Al4 Ce1 Ir1 Sn2 in No. 123
functional: r²SCAN
remark: without LO-TO splitting
highest-frequency Γ mode without LO–TO splitting: 379 1/cm

Al2 Co1 Fe2 Hf2 Rh1 in No. 115
functional: r²SCAN
number of 4d electrons per rhodium atom in filled states: 8.3
VBM-referenced center of mass of the occupied Rh 4d partial DOS: -3.44 eV
number of 3p electrons per aluminum atom in filled states: 2.4
VBM-referenced center of mass of the occupied Al 3p partial DOS: -3.34 eV

F6 Hg3 S2 Si1 in No. 164
functional: r2SCAN+rVV10
energy above the hull (EAH): 53 meV/atom
E_coh: 3.53 eV per atom
volumetric mass density: 6.59 g cm⁻³
ΔEf with SOC: -1.989 eV per atom
measured: F6 Hg3 S2 Si1 (β, hexagonal): density 6.73 g/cm³ (direct experimental density)

Si2Te3 in Cm, temperature: 600, bands: hse06, carriers: electrons, doping: 19
functional: strained cells' levels (r2SCAN, without spin-orbit coupling)
deformation potential constant E1 for electrons: 0.8 eV

CaLaPdPt in Amm2
functional: r²SCAN
ρλ along the worst axis: 20.3 ×10⁻¹⁶ Ω m²

Ba1 Pb1 Se2 in No. 166
functional: HSE12
calculated minimum vertical band gap: 2.488 eV

V5As4 in I4/m
functional: r²SCAN
net magnetization: 0.00 μ_B/atom

Cu1 Mg1 Rh1 Y1 in No. 216
functional: RPA@r2SCAN
formation enthalpy: -0.41 eV per atom

Ga1 In1 Pt1 in No. 189
functional: r²SCAN
plasma frequency: 5.70 eV
rms electron group velocity at EF: 7.63 ×10⁵ m/s
electrical resistivity times electron MFP: 12.8 ×10⁻¹⁶ Ω m²
lowest plasma frequency ωp: 5.56 eV
Drude plasma energy (maximum over directions): 5.76 eV
ρλ product along the best axis: 12.3 ×10⁻¹⁶ Ω m²

Ag1 Ba1 Mg1 in No. 62
functional: r²SCAN
real part of the dielectric constant at a wavelength of 633 nm: -9.0
ε″(633 nm): 12

Ge1 In2 Sn1 Te4 in No. 10
functional: DFT-LDA
formation enthalpy: -0.22 eV per atom

Co3 Hf2 Zn2 in No. 12
functional: r²SCAN
site-resolved magnetic moment (Hf): -0.18 Bohr magnetons

pyrochlore Dy2Tc2O7
functional: r²SCAN
vibrational free energy F_vib at T = 50 K: 64 meV/atom
vibrational free energy F_vib at T = 100 K: 62 meV/atom
vibrational free energy F_vib at T = 200 K: 53 meV/atom
vibrational free energy F_vib at T = 298 K: 35 meV/atom
vibrational free energy F_vib at T = 600 K: -54 meV/atom
vibrational free energy F_vib at T = 1000 K: -228 meV/atom

Fe2 Mg1 O6 S2 Sr4 in No. 115, temperature: 600 K
functional: r²SCAN
100 × F_cubic/F_harmonic at classical thermal displacements: 23
percentage contribution of four-phonon processes to the scattering of heat-carrying phonons: 12
coherences' conductivity κC as a percentage of total lattice thermal conductivity: 20

Br8 Ca1 Ga2 Hg1 in No. 148
functional: HSE
calculated Eg^dir: 2.99 eV
calculated Eg (with SOC): 2.89 eV
calculated smallest direct gap including spin–orbit coupling (SOC): 3.01 eV

Ba2 P1 Sb1 Zn1 in No. 11
functional: r2SCAN+rVV10
electron effective mass along the b axis: 0.45 m_e
effective mass of electrons at an angle of 19° to the normal of the (100) plane: 0.52 m_e
electron effective mass along a direction 19° from [001]: 0.96 m_e

SrMgGe3 in Cmcm
functional: r²SCAN
spectral reflectance R(λ) at 450 nm: 47 %
spectral reflectance R(λ) at 550 nm: 40 %
spectral reflectance R(λ) at 633 nm: 37 %
spectral reflectance R(λ) at 650 nm: 36 %

Cl12 Pa1 Tl6 in No. 148
functional: r2SCAN+rVV10
net magnetization: 0.05 μ_B/atom

Y2OsPt3Si4 in P-4m2, +1.2% biaxial strain in the (001) plane
functional: HISS+SOC
calculated bandgap energy: 0.00 eV

bixbyite In2O3, Si-Mo pair (Si_In–Mo_In)
functional: r²SCAN
(4+/3+) CTL above the VBM: 0.81 eV
(3+/2+) CTL above the VBM: 1.66 eV

Ce1 Li1 O1 S1 in No. 129
functional: r²SCAN
energy above the hull (EAH): 10 meV/atom
E_coh: 5.51 eV per atom
volumetric mass density: 4.72 g cm⁻³

Cd1 F4 H2 in No. 12
functional: HSE06+BSE
exciton binding energy (lowest direct state): 1.210 eV
refractive index at 589 nm including excitonic effects: 1.532

C4 N4 Te1(102) slab in No. 19
functional: r2SCAN+rVV10
surface energy: 0.21 J m-2

Ag12ZnAl6 in R-3
functional: r²SCAN
cell volume per atom: 16.4 Å^3/atom

SrCa2MgBr8 in P2/m
functional: r2SCAN+rVV10
formation enthalpy: -2.14 eV per atom

Rh2UO6 in P42/mnm, at 300 K
functional: r²SCAN
lattice thermal conductivity along the a axis: 21 W m-1 K-1
b-direction phonon thermal conductivity kph: 21 W m-1 K-1
lattice thermal conductivity κl in the c direction: 24 W m-1 K-1

K2NiF4-type Ca2SiO4 in I4/mmm, Ca vacancy
functional: r2SCAN with HSE06 band edges
FWHM at 300 K of the luminescence from electron capture by a centre of charge -1: 0.76 eV

Ba8 In2 Mg1 in No. 71
functional: r²SCAN
nearest-neighbour Ba–Ba distance: 3.50 Å
Ba–In nearest-neighbor distance: 3.72 Å
Ba–Mg nearest-neighbor distance: 3.87 Å

4H-SiC in No. 186, Cl substituting for C
functional: HSE
(3+/2+) CTL above the VBM: 1.83 eV
(3+/2+) CTL below the CBM: 1.31 eV
(2+/+) CTL above the VBM: 2.19 eV
(2+/+) CTL below the CBM: 0.95 eV
(+/0) CTL above the VBM: 2.52 eV
(+/0) CTL below the CBM: 0.62 eV

I4/mmm hafnium dihydride (101)/P4_12_12 tellurium dioxide (101)
functional: r2SCAN+rVV10 with HSE06 band edges
remark: this method failed a lab check: a barrier's change between two metals on one substrate
Schottky barrier Φn: 1.06 eV
Schottky barrier Φp: 3.07 eV

ScCoSn4 in Fmmm, Rh substituting for Co, 1 in 4
functional: r2SCAN+rVV10
substitution energy E_sub: -1.42 eV

tetragonal GeP in I4mm, (110) surface, 5.0 Å film
functional: HSE
work function: 5.11 eV